First-principles data

FeN (space group F-43m, No. 216); DFT (r2SCAN); shear modulus: 61 GPa; Young's modulus: 163 GPa
BaB2Te2S6 (space group P-1); r²SCAN+rVV10; shear modulus: 7.3 GPa; Young's modulus: 19.4 GPa; Poisson ratio: 0.34; density: 3.43 g/cm³; hydrostatic bulk modulus: 17.9 GPa; universal anisotropy index: 3.3